DFT results

Formula, Symmetry, Functional, Largest lasting moment of a d shell in the paramagnet [μB], Largest instantaneous moment of a d shell [μB]
SmMnGe, P4/nmm, PBEsol+DMFT, 2.482, 2.970